- Bi2F8Fe [C2/m, no. 12], under biaxial strain of +1.5% in the (001) plane, other dimensions fixed: PBEsol+DMFT largest persistent d-electron local moment in the paramagnet 3.923 μB, highest instantaneous on-site magnetic moment of the d electrons 3.933 μB
- K2S6TiY2 [C2/m, no. 12]: r²SCAN+rVV10 electron effective mass for density of states calculations 3.6 m_0, CB effective density of states at 300 K 1.7e+20 per cm³, energy distance from the lowest conduction band to the next 0.07 eV, hole effective mass 0.77 m_0, hole DOS effective mass 1.4 m_0, valence band effective density of states Nv at 300 K 4.3e+19 per cm³